Computed values

Within r²SCAN, ScNiPtZn in F-43m is found to have a DOS at EF with SOC of 0.57 per eV per atom and a cohesive energy including spin-orbit coupling of 4.50 eV/atom.